Calculated properties

Y₂ScCu (Pnma)
functional: r2SCAN
permittivity at 633 nm (ε1): -1.9
permittivity at 633 nm (ε2): 19

amorphous Ga2O3, interstitial Cu
functional: HSE06
remark: this method failed its lab check; a learned potential made the glass; often metastable
standard deviation over sites of the transition level above valence band (+1/-1): 0.35 eV

nalipoite (NaLi₂PO₄)
functional: r²SCAN with spin–orbit coupling
r2SCAN gap with the coupling: 6.12 eV

(112)-oriented Mo₂Si surface (I4/mcm)
functional: r2SCAN
surface energy: 2.48 J/m²

HgMoO₄ (C2/c), uniaxial [100] strain of +2.4%, laterally clamped
functional: PBEsol
lowest optical phonon at the zone centre (negative if imaginary): 58.43 cm⁻¹
mean electronic relative permittivity: 5.540
long-wavelength refractive index (mean over directions): 2.354

F-43m GaSb(111)A grown on R-3m Bi₂Te₃(0001)
functional: r²SCAN+rVV10
work of separation: 0.43 J/m²
shortest distance across: 2.92 Å

Rb₃Y₃PaSe₈ (R-3m)
functional: r²SCAN+rVV10
bulk modulus: 34 GPa

zinc blende GaP (F-43m), Cd atom occupying a Ga lattice site complexed with a missing P atom
functional: HSE06
remark: shallow levels aren't counted
highest stable charge: 2 e
lowest stable charge: -2 e

AgBi₂NbO₆ (P2₁/c)
functional: r²SCAN shifted to the HSE06 gap
onset of direct absorption at 1 per μm: 3.68 eV
calculated onset above band gap: 0.60 eV
onset of direct absorption at 10 per μm: 3.89 eV
direct absorption at 589 nm: 0.00 per μm
efficiency of an ideal solar cell 0.5 μm thick by direct absorption: 0.6 %

Zr₂PdH₂ (I4/mmm)
functional: r2SCAN
energy of formation: -0.59 eV per atom

Na₃In₃TeS₈ (R-3m)
functional: r²SCAN shifted to the HSE06 gap
calculated onset above band gap: 0.47 eV
onset of direct absorption at 10 per μm: 2.50 eV
direct absorption at 589 nm: 0.00 per μm
efficiency of an ideal solar cell 0.5 μm thick by direct absorption: 11.7 %

NaTl2 (I4/mmm)
functional: r2SCAN
mean Bader charge (Na): 0.78 e
mean Bader charge (Tl): -0.39 e